## Cu(AsF6)F (space group Imma, no. 74)
HSE06 results
calculated E_g: 5.0 eV

## Bi6UO12 (space group R-3)
r2SCAN shifted to the HSE06 gap results
refractive index extrapolated to infinite wavelength: 2.24
ε_inf: 5.01
n at 589 nm: 2.31
Δn(λ → ∞): 0.028
birefringence at 589 nm: 0.031
ν_d: 24

## SnP2Se6 (space group R3)
r2SCAN results
average volume per atom: 28 Å³ per atom

## La4Bi2PSe (space group P2/m, no. 10)
r2SCAN+rVV10 results
average net Bader charge per La atom: 1.59 e
average net Bader charge per Bi atom: -1.55 e
average net Bader charge per P atom: -1.82 e
average net Bader charge per Se atom: -1.44 e

## MnICl (space group P21/m, no. 11)
r2SCAN+U+rVV10 shifted to the HSE06 gap results
threshold energy for direct absorption of 1 per micrometer: 4.16 eV
calculated offset of the absorption onset above the band gap: 0.52 eV
threshold energy for direct absorption of 10 per micrometer: 4.48 eV
direct-transition absorption coefficient α(589 nm): 0.00 per μm
maximum theoretical PV efficiency for a 0.5-micrometer-thick absorber (direct absorption only): 0.0 %

## Mg2ZnTe3 (space group Cmc21)
HSE06 results
E_form: -0.9 eV atom⁻¹

## GeSi3 (space group P-4m2, no. 115), electrons
HSE06+SOC results
thermoelectric power (TEP) at 600 K with doping of 1e+18 per cubic centimetre: -521 uV/K
thermoelectric power (TEP) at 600 K with doping of 1e+19 per cubic centimetre: -330 uV/K
thermoelectric power (TEP) at 600 K with doping of 1e+20 per cubic centimetre: -176 uV/K
thermoelectric power (TEP) at 600 K with doping of 1e+21 per cubic centimetre: -75 uV/K

## film of rhombohedral InSe (0001) on rhombohedral Al2O3 (0001)
r2SCAN+rVV10 results
ideal work of separation: 0.371 J m⁻²
shortest interatomic distance across the interface: 2.79 Å
interfacial dipole shift: -0.294 eV

## GeSb4S7 (space group P21/m, no. 11), holes
r2SCAN+SOC results
remark: The undoped crystal's own electrons and holes change the coefficient by 10 μV/K or more up to 10¹⁸ per cm³ at 900 K, and the second set's often at heavier doping and lower temperature too. Those values hang on the gap, and on giving electrons and holes the same relaxation time. r2SCAN usually makes a gap too narrow. HSE06 gives these bands a gap of 1.58 eV
thermoelectric power (TEP) at 900 K with doping of 1e+18 per cubic centimetre: 677 uV/K
thermoelectric power (TEP) at 900 K with doping of 1e+19 per cubic centimetre: 502 uV/K
thermoelectric power (TEP) at 900 K with doping of 1e+20 per cubic centimetre: 307 uV/K
thermoelectric power (TEP) at 900 K with doping of 1e+21 per cubic centimetre: 136 uV/K

## chalcopyrite BeSiAs2(101) slab, top layer a half layer of As, then Be
r2SCAN results
perpendicular relaxation of the outermost arsenic atoms away from the slab's central plane: -0.14 Å

## NiMgGe (space group P4/nmm, no. 129), in the unit cell of NiAlGe
SG4 results
calculated E_g: 0.0 eV

## SrCa2Mg (space group P4mm, no. 99)
r2SCAN results
E_form: 0.0 eV atom⁻¹